Calculations on Sr2Mn3FeAs4 (strontium manganese iron arsenide) (space group Cm) with r2SCAN yield a ρ_calc of 5.09 g/cm³, an energy relative to competing phases of 40 meV atom⁻¹ and a cohesive energy of 3.76 eV/atom.
Calculations on intermetallic Co3Au3Zn2Ga4 (space group P4/mmm) with r2SCAN yield a ρ_calc of 11.80 g/cm³, an energy relative to competing phases of 61 meV atom⁻¹, a cohesive energy of 3.38 eV/atom and a N(E_F) of 0.29 per eV per atom.
Calculations on Ca3IrO6 (space group P21/c) with r2SCAN yield a ρ_calc of 5.31 g/cm³ and a cohesive energy of 5.40 eV/atom.
With PBEsol, we obtain for intermetallic RuAg (space group R-3m) a ρ_calc of 11.69 g/cm³, an average nearest-neighbor distance of 2.710 Å, a cell parameter a of 2.710 Å, a c-axis lattice parameter of 13.99 Å and a ⟨d_NN⟩ (Ag site, 12-fold coordination) of 2.759 Å.
With r2SCAN, we obtain for Hf2MnNi (space group Fm-3m) a ρ_calc of 12.44 g/cm³, an energy relative to competing phases of 127 meV atom⁻¹, a cohesive energy of 5.35 eV/atom and a N(E_F) of 0.50 per eV per atom.
With r2SCAN, we obtain for ThIr2Si2 (space group I4/mmm) a ρ_calc of 13.03 g/cm³, an energy relative to competing phases of 37 meV atom⁻¹, a cohesive energy of 7.03 eV/atom and a N(E_F) of 0.35 per eV per atom.
Calculations on BaZnGeF6 (space group P21/m) with r²SCAN+rVV10 yield a ρ_calc of 4.91 g/cm³ and a cohesive energy of 4.50 eV/atom.
With r²SCAN+rVV10, we obtain for Ba2H3I (space group P-3m1) a ρ_calc of 4.82 g/cm³, an energy relative to competing phases of -12 meV atom⁻¹ and a cohesive energy of 3.23 eV/atom.
With r2SCAN, we obtain for intermetallic U2Fe2Sn (space group P4/mbm) a ρ_calc of 12.46 g/cm³, an energy relative to competing phases of 106 meV atom⁻¹, a cohesive energy of 4.70 eV/atom and a N(E_F) of 1.12 per eV per atom.
With PBEsol, we obtain for rock-salt scandium monosulphide (+1.5% axial strain in the [110] direction) a ρ_calc of 3.732 g/cm³, an average nearest-neighbor distance of 2.571 Å, a shortest S–X distance (X in the first shell) of 2.571 Å, a longest S–neighbour distance in the first coordination sphere of 2.582 Å and a mean transverse normal strain of -0.463 %. Measurements on unstrained ScS (Fm-3m) find a density of 3.66 g/cm³ (x-ray).
With PBEsol, we obtain for intermetallic MgRhSn (space group Pnma) a ρ_calc of 6.82 g/cm³ and a N(E_F) of 0.40 per eV per atom.
With r2SCAN, we obtain for LaTiGe3 (space group P63/mmc) a ρ_calc of 6.58 g/cm³, an energy relative to competing phases of -57 meV atom⁻¹, a cohesive energy of 4.83 eV/atom and a N(E_F) of 0.25 per eV per atom.